DFT results

r2SCAN+SOC run on CaGe2S3 (#164) finished: unit cell volume (6 atoms) = 126.7 Å³, volume per atom = 21.12 Å³
r²SCAN run on BeZn2CdSeTe3 (#6) finished: unit cell volume (8 atoms) = 216.6 Å³, volume per atom = 27.07 Å³